Calculated properties

When ZrTi2O6 (P42/mnm) is calculated with r²SCAN, the unit cell volume (Z = 2) is 201.4 Å³.

When Hf$_{2}$NiC (Cmcm, #63) is calculated with PET-OMat-S (machine-learned potential), the volume of the unit cell is 231.9 Å³ and the number of formula units Z is 4.